When NdInOSe2 (space group P4/nmm) is calculated with PET-OMat-S (machine-learned potential), the cell volume is 228.4 Å³ and the number of atoms in the cell is 10.